* Mo4Ta5 (I4/mmm): r2SCAN unit cell volume (18 atoms) 302.9 Å³
* ZrPtSn (F-43m): PBEsol unit cell volume (Z = 4) 254.4 Å³
* Rh5S8Zn (F-43m): r2SCAN unit cell volume (56 atoms) 976.6 Å³
* S3Sc4 (R-3m): r²SCAN+rVV10 unit cell volume (hexagonal axes, 21 atoms) 398.1 Å³
* HSY (P-6m2): PET-OMat-S (machine-learned potential) unit cell volume 45.60 Å³, number of formula units Z 1, volume per atom 15.20 Å³
* C6Nb2Si3W (P3m1): r2SCAN unit cell volume 144.8 Å³, number of formula units Z 1
* 3R-molybdenum sulfoselenide: r²SCAN+rVV10 unit cell volume (hexagonal axes) 173.0 Å³, number of formula units Z 3, volume per atom 19.22 Å³
* BiPbTe3 (P-31m): r²SCAN+D3(BJ) unit cell volume 366.3 Å³, number of formula units Z 2
* Ir2Pt6BeSi3 (P-4m2): r2SCAN unit cell volume 176.5 Å³, number of atoms in the cell 12
* AlO9Ta3 (C2/c): r2SCAN unit cell volume 714.0 Å³, number of atoms in the cell 52, volume per atom 13.73 Å³
* defect chalcopyrite ZnGa2Te4 (I-4): r²SCAN+rVV10 unit cell volume 421.0 Å³, number of formula units Z 2, volume per atom 30.07 Å³
* NbN (P-62m): PBEsol unit cell volume (6 atoms) 67.39 Å³
* Ti4Al2CN (P-3m1): PBE unit cell volume 109.0 Å³, number of atoms in the cell 8, volume per atom 13.62 Å³
* Cs3RbAu2P2 (Pm): r²SCAN+SOC unit cell volume 274.4 Å³, number of formula units Z 1
* Cs2NaBiBr6 (Fm-3m): PBEsol unit cell volume 1469 Å³, number of formula units Z 4, volume per atom 36.73 Å³
* Ru3Ta (Pm-3m): PBE unit cell volume (4 atoms) 59.11 Å³
* CaPb2Zr3O9 (P4mm): PBEsol unit cell volume (15 atoms) 214.2 Å³
* L12-ordered NiPt3: HSE12s (remark: doubtful) unit cell volume (4 atoms) 57.56 Å³
* Hf6LuSc2 (R3m): PBEsol unit cell volume (hexagonal axes) 607.5 Å³, number of formula units Z 3
* TiS (P-6m2): PET-OMat-S (machine-learned potential) unit cell volume (2 atoms) 29.83 Å³
* TbFeO3 (Pnma): r²SCAN+U unit cell volume 227.0 Å³, number of atoms in the cell 20, volume per atom 11.35 Å³
* Co2Np (Fd-3m): MACE-MPA-0 (machine-learned potential) unit cell volume (Z = 8) 347.5 Å³
* AlGaO6Y2 (P2_1/c): r2SCAN unit cell volume 212.1 Å³, number of formula units Z 2, volume per atom 10.60 Å³
* Ga9Li7S16 (P1): r²SCAN+rVV10 unit cell volume 647.0 Å³, number of atoms in the cell 32, volume per atom 20.22 Å³